Simulation summary

Formula	Symmetry	Method	Sommerfeld coefficient γ [mJ/(mol K²)]
SrCa3Al4Si4	P-6m2	PBEsol with the coupling to phonons	26.96